Computed values

Crystal, Space group, Case, Theory, Remark, Result
tetragonal Yb2Ru3RhSi4 (ytterbium ruthenium rhodium silicide), P-4m2, -, r²SCAN, -, closest Ru–Si contact distance 2.36 angstrom; closest Rh–Si contact distance 2.37 angstrom; closest Yb–Ru contact distance 3.16 angstrom
monoclinic CsSiH2, C2, -, GGA-PBEsol, doubtful, directionally averaged hole effective mass (harmonic mean) 3.541 mₑ
monoclinic C12H17NO7, C2, -, r2SCAN+rVV10, -, energy above the convex hull 209 meV per atom; cohesive energy of the solid 4.68 eV atom⁻¹; density 1.45 g/cm³
rhombohedral BiInSe3 (bismuth indium selenide), R3m, "Se antisite on the Bi site (SeBi), Δμ at the growth limit of lowest defect ΔH_f", r2SCAN+rVV10 with HSE06 band edges, -, energy of defect formation with the Fermi level at the gap centre 0.86 eV
monoclinic Sb3Te2S8, C2/m, -, r2SCAN+rVV10, -, closest Te–S contact distance 2.33 angstrom; closest Sb–S contact distance 2.58 angstrom
1T-NbSe2, P-3m1, -, r2SCAN+rVV10, -, "ε″ (interband, 3 eV) 4.6; ε″ (interband, 5 eV) 11"
H4SnNI3, R3, -, HSE, -, softest optical mode frequency at q = 0 (negative if unstable) 32.96 1/cm
La2Rh2Au3, C2/m, -, r²SCAN, -, calculated band gap including spin-orbit coupling 0.00 eV
trigonal BaPtSeO6, P312, -, r²SCAN, -, E_f -1.3 eV atom⁻¹
rhombohedral CoIr2Pd3 intermetallic, R32, -, PBEsol+DMFT, -, largest screened d-shell local moment in the paramagnetic phase 1.228 μ_B; largest instantaneous d-shell magnetic moment 1.760 μ_B; m*/m_band 1.885
orthorhombic BaPt2Al3 intermetallic, Cmcm, -, r²SCAN, -, shear modulus 54.0 GPa; modulus of elasticity 138 GPa; ν 0.28; density 8.40 g/cm³; bulk modulus 103 GPa; A_U 0.65
rhombohedral ScZnAlO4 (scandium zinc aluminum oxide), R3m, -, GGA-PBEsol, -, softest optical mode frequency at q = 0 (negative if unstable) 107.0 1/cm; direction-averaged optical dielectric constant 4.106; κ_ph(300 K) perpendicular to the c axis 18.85 W/m·K; lattice thermal conductivity (κ_xx + κ_yy + κ_zz)/3 at 300 K with one isotope per element 16.27 W/m·K; directionally averaged long-wavelength refractive index 2.026; birefringence Δn (n_e − n_o) -0.054
monoclinic V2Cr4C3P3, C2/c, -, r²SCAN, -, net magnetic moment μ 0.0 Bohr magnetons per atom
CdAl2Te2Se2, P1, -, HSE, -, calculated E_g (direct) 2.69 eV; calculated band gap including spin-orbit coupling 2.52 eV; calculated lowest direct bandgap including spin-orbit interaction 2.52 eV
hexagonal Sr2Zn2Sb2O(10-11) slab, P63/mmc, "outermost layer a half layer of SrZn2, subsurface O, from the bulk band edges", r²SCAN, -, surface electron affinity (EA) 2.2 eV
triclinic Ge2TaNb3Te8, P1, -, r2SCAN+rVV10, -, density 7.30 g/cm³; energy relative to competing phases -1 meV per atom; cohesive energy of the solid 4.58 eV atom⁻¹